r2SCAN meta-GGA run on AgCrHfSe4 (space group Imma) finished: field gradient Vzz (Hf) = -7.47 ×10²¹ V/m², field gradient's asymmetry (Hf) = 0.65, quadrupole coupling size (Hf) = 608 MHz, highest NQR line (Hf) = 125 MHz
r2SCAN meta-GGA run on hexagonal YCo₃Si₂ (space group P6/mmm) finished: field gradient Vzz (Y) = 4.26 ×10²¹ V/m², field gradient's asymmetry (Y) = 0.00, field gradient Vzz (Co) = -2.90 ×10²¹ V/m², field gradient's asymmetry (Co) = 0.04, quadrupole coupling size (Co) = 29.5 MHz, highest NQR line (Co) = 6.31 MHz
r2SCAN meta-GGA run on Ca3In2Sn3 (space group Cmcm) finished: field gradient Vzz (In) = 3.42 ×10²¹ V/m², field gradient's asymmetry (In) = 0.61, quadrupole coupling size (In) = 63.8 MHz, highest NQR line (In) = 10.3 MHz
r2SCAN meta-GGA run on La5MgIr3O16 (space group P-1) finished: field gradient Vzz (Mg) = 0.61 ×10²¹ V/m², field gradient's asymmetry (Mg) = 0.82, quadrupole coupling size (Mg) = 2.92 MHz, highest NQR line (Mg) = 0.795 MHz
r²SCAN+rVV10 run on C3H10NI (space group P21/m) finished: field gradient Vzz (N) = -2.19 ×10²¹ V/m², field gradient's asymmetry (N) = 0.04, quadrupole coupling size (N) = 1.08 MHz, highest NQR line (N) = 0.823 MHz, field gradient Vzz (I) = 8.46 ×10²¹ V/m², field gradient's asymmetry (I) = 0.12
r2SCAN meta-GGA run on tetragonal Ca₃ScZn₄ (space group P4/mmm) finished: field gradient Vzz (Sc) = 2.39 ×10²¹ V/m², field gradient's asymmetry (Sc) = 0.00, quadrupole coupling size (Sc) = 12.7 MHz, highest NQR line (Sc) = 2.72 MHz
r2SCAN meta-GGA run on Ti2Pd9Te (space group P4/mmm) finished: field gradient Vzz (Ti) = -0.06 ×10²¹ V/m², field gradient's asymmetry (Ti) = 0.00, quadrupole coupling size (Ti) = 0.359 MHz, highest NQR line (Ti) = 0.077 MHz
r²SCAN+rVV10 run on BaSrPdAl (space group R3m) finished: field gradient Vzz (Al) = 1.93 ×10²¹ V/m², field gradient's asymmetry (Al) = 0.00, quadrupole coupling size (Al) = 6.85 MHz, highest NQR line (Al) = 2.06 MHz
r2SCAN meta-GGA run on Li6WP4 (space group P63mc) finished: field gradient Vzz (W) = 0.054 ×10²¹ V/m², field gradient's asymmetry (W) = 0.00
r²SCAN+rVV10 run on monoclinic BaSr₂I₆ (space group C2/m) finished: field gradient Vzz (Ba) = 4.27 ×10²¹ V/m², field gradient's asymmetry (Ba) = 0.53, quadrupole coupling size (Ba) = 24.4 MHz, highest NQR line (Ba) = 12.7 MHz, field gradient Vzz (Sr) = 1.67 ×10²¹ V/m², field gradient's asymmetry (Sr) = 0.06
r2SCAN meta-GGA run on orthorhombic Eu₂ScNbO₇ (space group Imma) finished: field gradient Vzz (Sc) = 5.24 ×10²¹ V/m², field gradient's asymmetry (Sc) = 0.34, quadrupole coupling size (Sc) = 27.9 MHz, highest NQR line (Sc) = 5.90 MHz, field gradient Vzz (Nb) = 12.8 ×10²¹ V/m², field gradient's asymmetry (Nb) = 0.33
r2SCAN meta-GGA run on monoclinic Y₂Ni₂Ge (space group C2/c) finished: field gradient Vzz (Y) = 6.06 ×10²¹ V/m², field gradient's asymmetry (Y) = 0.59, field gradient Vzz (Ni) = 5.00 ×10²¹ V/m², field gradient's asymmetry (Ni) = 0.30, quadrupole coupling size (Ni) = 19.6 MHz, highest NQR line (Ni) = 9.95 MHz
r2SCAN meta-GGA run on monoclinic Ca₃Th₂HfP₆ (space group C2/m) finished: field gradient Vzz (Th) = 6.63 ×10²¹ V/m², field gradient's asymmetry (Th) = 0.09, quadrupole coupling size (Th) = 499 MHz, highest NQR line (Th) = 149 MHz, field gradient Vzz (Hf) = -0.93 ×10²¹ V/m², field gradient's asymmetry (Hf) = 0.54
r2SCAN meta-GGA run on hexagonal Sc₃Rh₂PtGa₃ (space group P-62m) finished: field gradient Vzz (Ga) = 3.30 ×10²¹ V/m², field gradient's asymmetry (Ga) = 0.12, quadrupole coupling size (Ga) = 13.6 MHz, highest NQR line (Ga) = 6.83 MHz
r2SCAN meta-GGA run on hexagonal BaPt (space group P6₃/mmc) finished: field gradient Vzz (Ba) = 11.1 ×10²¹ V/m², field gradient's asymmetry (Ba) = 0.00, quadrupole coupling size (Ba) = 63.6 MHz, highest NQR line (Ba) = 31.8 MHz
r2SCAN meta-GGA run on tetragonal TiV₃Al₂ (space group P4/nmm) finished: field gradient Vzz (Ti) = 0.86 ×10²¹ V/m², field gradient's asymmetry (Ti) = 0.00, quadrupole coupling size (Ti) = 5.16 MHz, highest NQR line (Ti) = 1.11 MHz